DFT results

HfTiN (space group Pm) by PET-OMat-S (machine-learned potential) => unit cell volume (Z = 4) 167.8 Å³, volume per atom 13.98 Å³
PtPdPb4 (space group P4/mmm, no. 123) by AM05 => unit cell volume (6 atoms) 149.2 Å³
SrPbZr2O6 (space group I-42m, no. 121) by SevenNet-0 (machine-learned potential) => unit cell volume (Z = 2) 290.1 Å³
Y6As2P3Bi (space group C2) by PET-OMAD-S (machine-learned potential) => unit cell volume 573.7 Å³, number of atoms in the cell 24
Zr6C2N (space group P42/mnm) by PBEsol => unit cell volume 294.1 Å³, number of atoms in the cell 18
VIr2Zn (space group P4/mmm, no. 123) by MACE-MPA-0 (machine-learned potential) => unit cell volume 56.17 Å³, number of atoms in the cell 4, volume per atom 14.04 Å³
W2Si3 (space group I4/mmm, no. 139) by PET-OMAD-S (machine-learned potential) => unit cell volume (Z = 2) 136.4 Å³
NiSn(BO3)2 (space group P2/c) by r2SCAN+U => unit cell volume 190.6 Å³, number of atoms in the cell 20